First-principles data

* MoO$_3$ (P2$_1$/c, monoclinic): r2SCAN+D4 density 4.64 g/cm³, energy above competing phases -39 meV/atom [expt.: MoO3 (Pnma): density = 4.69 g/cm³ (298 K)]
* Ti$_2$Na$_2$As$_2$H (I4/mmm, tetragonal): r2SCAN+rVV10 density 4.00 g/cm³, energy above competing phases -4 meV/atom, cohesive energy 3.72 eV/atom, states at Fermi level 0.28 per eV per atom
* Na$_3$PO$_3$Se (R3c, rhombohedral): r2SCAN+rVV10 density 3.08 g/cm³, energy above competing phases -12 meV/atom, cohesive energy 4.32 eV/atom
* AlCu$_3$Li$_2$ (Pmmm, orthorhombic): r²SCAN density 5.11 g/cm³, cohesive energy 3.14 eV/atom, states at Fermi level 0.279 per eV per atom
* KNaPb2O3 (R32): r²SCAN density 6.14 g/cm³, cohesive energy 3.69 eV/atom
* AgNa$_2$I$_4$ (P$\bar{1}$, triclinic): r²SCAN density 4.53 g/cm³, energy above competing phases 12 meV/atom, cohesive energy 2.36 eV/atom
* AlTiRh$_2$ (I4/mmm, tetragonal): r²SCAN density 8.31 g/cm³, energy above competing phases -62 meV/atom, cohesive energy 5.87 eV/atom, states at Fermi level 0.31 per eV per atom
* Be$_2$CdMgTe$_4$ (I$\bar{4}$, tetragonal): r²SCAN density 4.94 g/cm³, energy above competing phases 30 meV/atom, cohesive energy 3.04 eV/atom
* Pt$_2$LaGe$_2$ (I4/mmm, tetragonal): r²SCAN density 11.30 g/cm³, energy above competing phases 72 meV/atom, cohesive energy 5.58 eV/atom, states at Fermi level 0.36 per eV per atom
* Mg$_6$O$_6$S (P2, monoclinic): r2SCAN+rVV10 density 3.30 g/cm³, cohesive energy 5.12 eV/atom
* Ag$_3$FeC$_6$N$_6$ (P$\bar{3}$1m, trigonal): r²SCAN density 3.10 g/cm³, energy above competing phases 435 meV/atom, cohesive energy 5.07 eV/atom
* ZnCuPd$_4$Ni$_2$ (I4/mmm, tetragonal): r²SCAN density 10.50 g/cm³, cohesive energy 4.05 eV/atom, states at Fermi level 0.622 per eV per atom